First-principles data

| formula | symmetry | system | functional | remark | result |
|---|---|---|---|---|---|
| Ga3Te3I | Pnma | - | r²SCAN | - | Eg (r2SCAN, no SOC) 1.59 eV |
| SnNiCdO4 | Imma, No. 74 | - | r2SCAN+U | - | average Bader volume of Cd 17.0 Å³; average Bader volume of Ni 9.3 Å³; average Bader volume of Sn 10.1 Å³; average Bader volume of O 12.9 Å³ |
| TlAgMg24Cd6O32 | Cm | - | r2SCANh | - | volume per atom 12.8 A^3/atom |
| Tm5HoN6 | C2/m, No. 12 | - | r²SCAN | 4f levels left out | energy above the hull (EAH) 4 meV atom⁻¹; mass density 10.98 g/cc |
| CaAg2Ge2 | I4/mmm | - | HSE03 | - | DOS near EF (about ±0.2 eV) 0.259 states/eV per atom |
| CuAu-I ordered InGaAs2 | P-4m2 | C on As's site next to C on As's site, an ordered alloy | r²SCAN | - | metastable (2+/+) charge transition level above the VBM 0.31 eV |
| chalcopyrite ZnGeAs2 | I-42d | interstitial Ge | r2SCAN with HSE06 band edges | - | (2+/0) charge transition level above the VBM 0.65 eV; (2+/0) charge transition level below the CBM 0.38 eV |
| AlZnON | Pca21, No. 29 | mobile holes (h⁺) | HSE06 with spin–orbit coupling | - | S (900 K, doping 1e+18 cm⁻³) 748 μV/K; S (900 K, doping 1e+19 cm⁻³) 550 μV/K; S (900 K, doping 1e+20 cm⁻³) 354 μV/K; S (900 K, doping 1e+21 cm⁻³) 175 μV/K |
| Ru3Al2Si3 | P-1 | - | r²SCAN | - | stiffness matrix element C44 123 GPa; stiffness matrix element C55 128 GPa; stiffness matrix element C66 133 GPa; stiffness matrix element C14 5.9 GPa; stiffness matrix element C15 -1.1 GPa; stiffness matrix element C16 9.1 GPa |
| chalcopyrite Ga0.5Al0.5P | - | V_Ga | r2SCAN with HSE06 band edges | further charges may be stable | free-to-bound emission linewidth at 300 K (hole capture in charge state 0) 0.36 eV |
| SrBaSbCl | R3m, No. 160 | - | HSE | - | calculated direct gap Eg,dir 1.861 eV; hole conductivity effective mass (directional harmonic mean) 0.627 m_0 |
| Hg2Cd2MgSe5 | C2/m, No. 12 | - | OFR2 | doubtful: it includes the strain energy of another functional's geometry | formation energy from the elements -0.52 eV per atom |
| Pt3MgO6 | Cmmm, No. 65 | Cl_O, Wyckoff 4j, x = 0, y = 0.15, z = 0.5, at equilibrium with the decomposition phases | r2SCAN with HSE06 band edges | further charges may be stable | midgap formation energy 3.18 eV |
| Al2Ag2TeSe3 | C2, No. 5 | - | HSE | - | calculated lowest direct bandgap 2.20 eV; calculated electronic band gap Eg with SOC included 2.11 eV |
| RhLa4PTe2 | P2/m, No. 10 | - | r2SCAN+rVV10 | - | formation energy from the elements -1.55 eV per atom |
| MnTaS4 | C2/m | - | r2SCAN+rVV10 | - | spectral extent of optical hyperbolicity 0.27 eV; interband ε2 averaged over 800–2500 nm 8.4 |